Computed values

Y$_{2}$FeRh$_{4}$B$_{4}$ (Fmmm, no. 69) by r2SCAN → energy above hull 37 meV/atom, cohesive energy 6.09 eV/atom, states at Fermi level 0.18 per eV per atom, unenhanced Sommerfeld coefficient 4.6 mJ/(mol K²), density 8.04 g/cm³